DFT results

C4NbTaTi2 (P4/mmm, tetragonal) was studied in r2SCAN, where its lowest optical phonon at the zone centre (negative if imaginary) equals 135.7 cm⁻¹.